Simulation summary

| Compound | Symmetry | Functional | Volumetric mass density [g/cm^3] | Decomposition energy (negative if stable) [meV/atom] | Cohesive energy per atom [eV/atom] | DOS at E$_{F}$ [per eV per atom] |
|---|---|---|---|---|---|---|
| C16TeS2 | P-1 | r2SCAN+rVV10 | 2.62 | 29 | 6.92 | 0.00 |